First-principles data

Compound & Symmetry & Theory & Result \\
\hline
CrSnF$_4$ & I4$_1$md & r2SCAN+U & calculated smallest valence-to-conduction band separation at the same k-point 1.65 eV; calculated band gap in the presence of spin-orbit coupling 1.58 eV \\
Fe$_2$Ge$_3$ & Pcca & DFT-r2SCAN & calculated smallest valence-to-conduction band separation at the same k-point 0.60 eV \\